Calculated properties

| formula | symmetry | functional | result |
|---|---|---|---|
| CuMn3Fe8O16 | R3m, rhombohedral | r2SCAN+U | unit cell volume (hexagonal axes, Z = 3) 923.2 Å³ |
| Y2AgAuTe | Amm2, orthorhombic | MACE-MPA-0 (machine-learned potential) | unit cell volume 269.5 Å³; number of atoms in the cell 10 |
| bismuth oxyselenide | I4/mmm, tetragonal | MACE-MPA-0 (machine-learned potential) | unit cell volume (10 atoms) 190.6 Å³; volume per atom 19.06 Å³ |
| GdMnSi | P4/nmm, tetragonal | DFT-PBEsol | unit cell volume (6 atoms) 107.6 Å³; volume per atom 17.93 Å³ |
| Cs2TlIn2 | I4/mmm | DFT-PBE | unit cell volume 855.2 Å³; number of atoms in the cell 20 |
| K2Cu2PdSe4 | C2/m, monoclinic | DFT-r2SCAN | unit cell volume (18 atoms) 406.1 Å³ |
| Al2NP | P3m1, trigonal | MACE-MPA-0 (machine-learned potential) | unit cell volume 182.8 Å³; number of atoms in the cell 12 |
| La3CoGa3Ge2 | P-62m, hexagonal | DFT-r2SCAN | unit cell volume 199.3 Å³; number of atoms in the cell 9 |
| SeICl | P1, triclinic | HSE06+D3(BJ) | unit cell volume 204.3 Å³; number of atoms in the cell 6; volume per atom 34.04 Å³ |
| CsCr2NS2 | Pmm2, orthorhombic | DFT-PBE | unit cell volume (Z = 1) 115.4 Å³; volume per atom 19.24 Å³ |
| Lu4N2S2Se | C2/m, monoclinic | PET-OMat-S (machine-learned potential) | unit cell volume (Z = 2) 368.7 Å³ |
| Ga2AlAs3 | I-4m2, tetragonal | PBEsol+D3 | unit cell volume 271.6 Å³; number of atoms in the cell 12 |
| SmPtGe | Cmcm | DFT-PBEsol | unit cell volume 249.8 Å³; number of formula units Z 4 |
| NiCu | P-6m2, hexagonal | DFT-PBEsol | unit cell volume 21.60 Å³; number of atoms in the cell 2 |
| Al5P2As3 | I-4m2, tetragonal | DFT-PBEsol | unit cell volume 438.0 Å³; number of formula units Z 2 |
| Ta5Cu4Ge4 | I4/m, tetragonal | DFT-r2SCAN | unit cell volume (26 atoms) 385.1 Å³ |
| ScCrO4 | Cmcm | MACE-MPA-0 (machine-learned potential) | unit cell volume (24 atoms) 319.2 Å³; volume per atom 13.30 Å³ |
| NaHfON | P2/m, monoclinic | r2SCAN+rVV10 | unit cell volume 99.36 Å³; number of atoms in the cell 8; volume per atom 12.42 Å³ |
| Na2InGaS4 | Amm2 | DFT-PBEsol | unit cell volume 392.6 Å³; number of atoms in the cell 16 |
| Rb2UB2O7 | C2/c, monoclinic | DFT-r2SCAN | unit cell volume 767.0 Å³; number of formula units Z 4 |
| Ti6CN5 | P-6m2, hexagonal | DFT-PBEsol | unit cell volume 116.3 Å³; number of formula units Z 1 |
| Al2O3 | C2/m | PET-MAD-S 1.6+D3(BJ) (machine-learned potential) | unit cell volume 269.3 Å³; number of formula units Z 6 |
| Mo2RuB2 | Pnnm, orthorhombic | DFT-r2SCAN | unit cell volume 220.2 Å³; number of formula units Z 4 |
| Sr6N2BiSb | Fm-3m, cubic | DFT-PBEsol | unit cell volume 1100 Å³; number of atoms in the cell 40 |
| Mn2MoO6 | Pnma | r2SCAN+U | unit cell volume (36 atoms) 401.4 Å³ |
| Ga5AlN4P2 | P3m1, trigonal | DFT-PBE | unit cell volume 172.0 Å³; number of formula units Z 1 |
| ZrMo2N3 | R32, rhombohedral | DFT-r2SCAN | unit cell volume (hexagonal axes) 381.5 Å³; number of atoms in the cell 36; volume per atom 10.60 Å³ |
| PbCdSn2Te4 | C2/m, monoclinic | DFT-PBEsol | unit cell volume 489.6 Å³; number of formula units Z 2; volume per atom 30.60 Å³ |
| Pt4Te7 | P3m1, trigonal | r2SCAN+rVV10 | unit cell volume (11 atoms) 296.7 Å³ |
| Sc6CuAuAl4 | I4/mmm | DFT-HSE06 | unit cell volume (24 atoms) 457.0 Å³ |
| La4CuP4O | Cm, monoclinic | r2SCAN+rVV10 | unit cell volume 936.4 Å³; number of atoms in the cell 40 |
| Zr4O5N2 | Fmm2, orthorhombic | DFT-r2SCAN | unit cell volume (176 atoms) 2124 Å³; volume per atom 12.07 Å³ |